Computed values

C13H8Br2ClNO in #2 / r²SCAN+rVV10 / cell volume per atom: 12 Å^3/atom
In3GaAs3Sb in #6, [001] axis strained uniaxially by -1.5% / SOGGA11 / cell volume per atom: 29 Å^3/atom
SmHoY2N4 in #10 / r²SCAN / cell volume per atom: 15 Å^3/atom
Ba7CaCd2 in #1 / HISS / cell volume per atom: 53 Å^3/atom
RhTaO4 in P2/c / r²SCAN / cell volume per atom: 11 Å^3/atom
ScIrCoSi in #216 / r²SCAN / cell volume per atom: 14 Å^3/atom
BaAgZn2Ga in #44, under 4 GPa pressure / HSE06 / cell volume per atom: 22 Å^3/atom
Ba3NiO4 in #47 / r²SCAN+U / cell volume per atom: 18 Å^3/atom